Computed values

Formula; Symmetry; Case; Functional; Remark; Result
Lu2HgO4; C2/m; -; HSE06; -; κL along the highest-κL direction (BTE, HSE06, 300 K) 3.99 W/mK
ZrTiO4; P2/c; Cl on O's site, site 4g at 0.24 0.08 0.59; r²SCAN with HSE06 band edges; further charges may be stable; "E(+1/0) - E_VBM 4.08 eV; E_CBM - E(+1/0) 0.67 eV"
Cd2GeAs4; Pnma; conduction-band electrons; r²SCAN + spin-orbit coupling; The undoped crystal's own electrons and holes change the coefficient by 10 μV/K or more up to 10¹⁸ per cm³ at 600 K and up to 10¹⁹ at 900 K, and the second set's often at heavier doping and lower temperature too. Those values hang on the gap, and on giving electrons and holes the same relaxation time. r2SCAN usually makes a gap too narrow. HSE06 gives these bands a gap of 0.66 eV; (S²σ/τ)_max at T = 300 K subject to abs(S) ≥ 100 μV/K 4.9 ×10¹⁰ W/(m K² s)
Cr2AlC (0001)/Si2CN4 (100); -; -; r²SCAN+rVV10 with HSE06 band edges; this method failed a lab check: a barrier's change between two metals on one substrate; "n-type Schottky barrier height 2.92 eV; p-type Schottky barrier height 2.85 eV"
TaMo6; R-3; Zr_Ta, substitution level 1/5; HSE06; -; electronic density of states near the Fermi level (within about 0.4 eV) 0.416 states/eV per atom
Cd5HgSTe5; Pmm2; -; M05; -; "calculated Eg (direct) 2.112 eV; median photon energy of the optical transitions 6.065 eV"
CaNiO2; R-3m; -; r²SCAN+U; -; magnetic moment per atom 0.00 μB/atom
Sc3GaN; Pm-3m; -; r²SCAN; -; "elastic stiffness constant C11 256 GPa; elastic stiffness constant C12 50.7 GPa; elastic stiffness constant C44 90.2 GPa"
SrLaZnNbO6; P1; -; HSE06; -; calculated Eg (direct) 5.025 eV
Tl2VBrCl5; Imm2; -; r²SCAN+U+rVV10; -; "E_hull 18 meV/atom; density ρ 5.13 g cm⁻³; DFT+SOC formation energy -1.172 eV atom⁻¹"
La5In2Ge; Pbam; -; r²SCAN; -; "imaginary dielectric function ε2 (interband only) at 0.5 eV 61; imaginary dielectric function ε2 (interband only) at 0.75 eV 45; imaginary dielectric function ε2 (interband only) at 1 eV 42; imaginary dielectric function ε2 (interband only) at 1.25 eV 31; imaginary dielectric function ε2 (interband only) at 1.5 eV 26; imaginary dielectric function ε2 (interband only) at 2 eV 21"
Na2AgZnF8; P-1; -; r²SCAN shifted to the HSE06 gap; -; "calculated onset energy in excess of the band gap Eg 0.03 eV; E_onset (direct absorption, α = 10/μm) 2.42 eV; direct absorption coefficient at 589 nm 0.00 per μm; ideal solar conversion efficiency of a 0.5 micron thick PV cell without phonon-assisted absorption 14.5 %"
Ge3SiO8; P3221; interstitial O, in the growth that favours it most; r²SCAN with HSE06 band edges; -; formation energy ΔEf with the Fermi level at the center of the bandgap 3.14 eV
Al (111) on Bi2Se3 (0001); -; -; r²SCAN+rVV10; -; "minimum atom–atom distance between film and substrate 2.75 Å; interfacial dipole -0.648 eV"
Ba3Ru4Ga4; I-43m; -; r²SCAN; -; "ωp 1.17 eV; Fermi-surface rms average of vF 2.21 ×10⁵ m/s; λ × ρ0 86.8 ×10⁻¹⁶ Ω m²"
Zr2CoAu; P4/mmm; -; r²SCAN; -; magnitude of the spin contribution to the cobalt magnetic moment in the presence of SOC 1.67 μB
Mg2SnSiAs4; I-4; -; r²SCAN; -; "modulus of rigidity (G) 28 GPa; Young modulus 73 GPa"
Ca2SF2; -; (11-20)-oriented film, ca. 10 Å thick, in the ordered crystal's own setting, outermost Ca sites occupied by Sr; r²SCAN; -; E_vac − E_CBM 0.92 eV
Li2SrThSe4; P2/m; -; r²SCAN+rVV10 shifted to the HSE06 gap; -; "refractive index n at 54° from [100] (λ = 589 nm) 2.52; refractive index along the b axis at 589 nm 2.61; n(589 nm) at 33° from c 2.64"
ordered Mg0.125Zn0.875Se; F-43m; Li_Mg, growth conditions most conducive to defect formation; r²SCAN with HSE06 band edges; -; "charge-state +1 formation energy (EF at the VB maximum) 1.15 eV; charge-state 0 formation energy (EF at the VB maximum) 1.11 eV; charge-state -1 formation energy (EF at the VB maximum) 1.24 eV"
glassy Ge30Sb13Se44.5S12.5 (at.%); -; -; a learned potential; -; "density ρ 4.420 g cm⁻³; total atom concentration 34.678 atoms/nm³; mean coordination number (MCN) 2.799"
BaSb2O6 (barium antimonate); P-31m; -; r²SCAN; -; "density ρ 5.56 g cm⁻³; energy above the convex hull of competing phases -155 meV/atom; energy of cohesion 4.76 eV atom⁻¹"
Ru2CuAl3; P4/mmm; -; HSE06; doubtful: it includes the strain energy of another functional's geometry; E_f -0.74 eV atom⁻¹
glassy Si0.73Al0.27O0.54N0.88; -; -; r²SCAN+rVV10; a learned potential made the glass; "high-frequency dielectric constant 3.47; static dielectric constant ε0 7.93"
C13H18N2O5; P2_1; -; r²SCAN+rVV10; -; E_f -0.31 eV atom⁻¹
α-Y2NCl3; -; -; r²SCAN; -; "E_hull 0.0 meV/atom; energy of cohesion 5.28 eV atom⁻¹; density ρ 3.77 g cm⁻³"
NaSr2AlP3; C2/m; 600 K; r²SCAN; -; "median MFP of heat-carrying phonons 12 nm; median phonon group velocity (heat-carrying modes) 2.8 km s⁻¹; median phonon lifetime (heat-carrying modes) 3.9 ps"
Zr6MnSi2; P-62m; -; r²SCAN; -; "net magnetization 0.14 T; electron spin polarisation at εF 44 %"
farringtonite-type MgCo2(PO4)2(0 1 0) surface; -; top layer CoO (out of CoO2), then PO, O (out of CoO2) and O; r²SCAN+U; -; local moment on the cobalt atoms nearest the surface 2.39 μB
Sc4Se3STe2; C2; -; HISS; without LO-TO splitting; ω_max(Γ) 305 cm⁻¹
Sr2Pd2Bi; C2/c; -; r²SCAN+rVV10; -; "palladium 4d occupation number per atom 9.6; DOS-weighted average of E − EF over occupied Pd 4d states -2.63 eV; bismuth 6s occupation number per atom 1.8; DOS-weighted average of E − EF over occupied Bi 6s states -11.16 eV; bismuth 6p occupation number per atom 4.2; DOS-weighted average of E − EF over occupied Bi 6p states -2.67 eV"
C3H7PO2; P-1; P = 1 GPa; AK13; doubtful; direction-averaged hole mass mh (harmonic mean) 4.436 m0